Simulation summary

We ran r2SCAN+D3(BJ) on I2 Mo1 P2 W1 in Pmc2<sub>1</sub> and found that its cell volume V is 269.4 Å³, its number of formula units Z is 2 and its volume per atom is 22.45 Å³.

When Fe6 O1 in P-31m is calculated with hybrid DFT (HSE06), the cell volume V (Z = 1) is 85.10 Å³.

We ran PET-MAD-S 1.6 (machine-learned potential) on Al2 Ir4 Mo1 W1 in P4/mmm and found that its cell volume V is 113.6 Å³ and its number of formula units Z is 1.

We ran DFT-PBEsol on RbClF6 in R-3m (remark: doubtful: two programs disagree under PBEsol) and found that its cell volume V (hexagonal axes) is 387.6 Å³, its number of atoms in the cell is 24 and its volume per atom is 16.15 Å³.

When Hf1 In2 Pt12 Zr1 in I4/mmm is calculated with PET-MAD-S 1.6 (machine-learned potential), the cell volume V is 519.1 Å³ and the number of atoms in the cell is 32.

We ran DFT (r2SCAN) on C1 F1 K3 O3 in R3m and found that its cell volume V (hexagonal axes) is 386.2 Å³ and its number of formula units Z is 3.

When Ag2 Cd1 Pd4 Zn1 in P4/mmm is calculated with hybrid DFT (HSE06), the cell volume V is 128.0 Å³, the number of formula units Z is 1 and the volume per atom is 16.00 Å³.

When PdCu2Si in I4/mmm is calculated with DFT-PBEsol, the cell volume V (8 atoms) is 99.06 Å³.

We ran DFT-PBEsol on Br2 Ca1 Cl2 In1 Tl1 in Cm and found that its cell volume V is 439.5 Å³ and its number of atoms in the cell is 14.

We ran r2SCAN+D3(BJ)-ATM on Be1 S2 in Pa-3 and found that its cell volume V (Z = 4) is 168.2 Å³ and its volume per atom is 14.02 Å³.

When GaAlNP in P3m1 is calculated with MACE-MPA-0 (machine-learned potential), the cell volume V is 63.31 Å³ and the number of atoms in the cell is 4.

When TaW4GeSi9 in I4mm is calculated with PET-OMAD-S (machine-learned potential), the cell volume V (30 atoms) is 411.7 Å³.